{"compound": "BiInK₂I₆", "space_group": "Fm-3m", "method": "PET-OMAD-S (machine-learned potential)", "volume of the conventional unit cell (Z = 4) [Å³]": 1856}
{"compound": "Sb2S3", "space_group": "P21/m", "method": "r2SCAN+D3(BJ)", "conventional cell volume [Å³]": 250.2, "number of formula units Z": 2, "volume per atom [Å³]": 25.02}
{"compound": "Li2Si2O5", "space_group": "Ccc2", "method": "r2SCAN meta-GGA", "unit cell volume [Å³]": 406.1, "number of formula units Z": 4}
{"compound": "Zr₃Ca₂SrN₆", "space_group": "C2/m", "method": "HSE06 hybrid DFT", "conventional cell volume [Å³]": 327.1, "number of formula units Z": 2}
{"compound": "TaNbCN", "space_group": "Pmm2", "method": "r2SCAN meta-GGA", "volume of the unit cell [Å³]": 44.66, "number of formula units Z": 1}
{"compound": "PbCl2-type CaF₂", "method": "r2SCAN meta-GGA", "cell volume V [Å³]": 147.2, "number of formula units Z": 4}
{"compound": "Cu3Au-type Ni₃Sn", "method": "DFT (PBEsol)", "cell volume (Z = 1) [Å³]": 49.76}
{"compound": "Au₂PdMg₈", "space_group": "C2/m", "method": "r2SCAN meta-GGA", "volume of the unit cell (22 atoms) [Å³]": 424.4}